r²SCAN predicts that NbGeAs (space group #129) has a unit cell volume (6 atoms) of 102.2 Å³ and a volume per atom of 17.04 Å³.
r²SCAN predicts that Ag2CdGeTeSe3 (space group #8) has a unit cell volume of 444.4 Å³ and a number of formula units Z of 2.
GGA-PBEsol gives Sc2AsSb (space group #123) a unit cell volume of 88.81 Å³ and a number of formula units Z of 1.
r²SCAN gives Ir2Pt5B (space group #187) a cell volume V of 112.1 Å³ and a number of atoms in the cell of 8.